Simulation summary

compound & space group & theory & result \\
\hline
Zn4SSeTe2 & Cm & PET-OMat-S (machine-learned potential) & volume of the unit cell (16 atoms) 410.7 Å³ \\
LaIrGa3 & I4mm & HSE06 & volume of the unit cell 200.5 Å³; number of atoms in the cell 10 \\
Nb2MnNi9 & No. 123 & r2SCAN & unit-cell volume 141.7 Å³; number of formula units Z 1 \\
D024 TiPd3 & No. 194 & r2SCAN & cell volume V (Z = 4) 238.1 Å³ \\
Y3ScCu4 & No. 229 & PBEsol & volume of the unit cell (Z = 2) 307.3 Å³ \\
GdNi4B & No. 191 & r2SCAN & conventional cell volume 147.1 Å³; number of formula units Z 2 \\
TiPdSn & P63/mmc & HSE06 & unit-cell volume 104.1 Å³; number of formula units Z 2 \\
Co3AuSb8 & R-3 & PBE & volume of the conventional unit cell (hexagonal axes, 36 atoms) 778.0 Å³ \\
NiCo2S4 & Fd-3m & PET-OMat-S (machine-learned potential) & cell volume (Z = 8) 814.5 Å³; volume per atom 14.54 Å³ \\
SnSeS & No. 14 & r2SCAN+rVV10 & unit-cell volume 348.6 Å³; number of atoms in the cell 12 \\
TiAl5 & No. 65 & r2SCAN & unit cell volume (12 atoms) 189.3 Å³ \\
HfIr8 & No. 139 & PBEsol & unit cell volume 262.3 Å³; number of formula units Z 2; volume per atom 14.57 Å³ \\
Nb3N2 & Immm & r2SCAN+rVV10 & volume of the unit cell 122.9 Å³; number of atoms in the cell 10 \\
Pb4MgS5 & No. 166 & PBEsol & volume of the unit cell (hexagonal axes, 30 atoms) 721.6 Å³; volume per atom 24.05 Å³ \\
YNiC2 & No. 38 & revTPSS & conventional cell volume (Z = 2) 95.84 Å³ \\
B1 ScN & - & r2SCAN & volume of the unit cell 91.71 Å³; number of atoms in the cell 8 \\
Zn3BeTe4 & No. 215 & r2SCAN & cell volume V 216.3 Å³; number of formula units Z 1; volume per atom 27.04 Å³ \\
Mn4PdPtNi6 & No. 12 & r2SCAN & conventional cell volume 298.9 Å³; number of atoms in the cell 24; volume per atom 12.46 Å³ \\
Ga2AlP3 & F222 & PET-OMat-S (machine-learned potential) & unit-cell volume (Z = 4) 399.0 Å³; volume per atom 16.63 Å³ \\
Cs2PdH4 & No. 136 & WC & unit cell volume 327.2 Å³; number of formula units Z 2 \\
Li2PtIn & No. 216 & PBEsol & volume of the unit cell 248.8 Å³; number of atoms in the cell 16 \\
RbLiTa2O6 & No. 123 & PBEsol & unit cell volume 126.1 Å³; number of formula units Z 1 \\
In4GaN5 & No. 44 & PBEsol & volume of the unit cell 291.9 Å³; number of formula units Z 2 \\
glaserite-type K3LuV2O8 & - & HSE06 & volume of the unit cell (Z = 1) 227.2 Å³; volume per atom 16.23 Å³ \\
ZnCu2Al2Te6 & No. 1 & PET-OMat-S (machine-learned potential) & unit cell volume 322.5 Å³; number of atoms in the cell 11 \\
CsAgBr2 & No. 166 & PBEsol & volume of the conventional unit cell (hexagonal axes) 381.5 Å³; number of formula units Z 3 \\
LiBO2 & No. 26 & HSE06 & cell volume V (Z = 2) 57.12 Å³ \\
hexachlorobenzene (C6Cl6) & - & r2SCAN+D3(BJ) & volume of the unit cell 439.1 Å³; number of atoms in the cell 24 \\
BiIn2Te3 & No. 71 & r2SCAN & conventional cell volume 385.6 Å³; number of formula units Z 2 \\
Si2Te3 & P-31m & r2SCAN+rVV10 & unit cell volume (Z = 2) 282.3 Å³; volume per atom 28.23 Å³ \\
β′-AgZn & No. 221 & PBE+D3(BJ) & unit cell volume (Z = 1) 30.62 Å³; volume per atom 15.31 Å³ \\
MgCl2 & No. 58 & PBEsol & unit cell volume 128.3 Å³; number of atoms in the cell 6; volume per atom 21.39 Å³ \\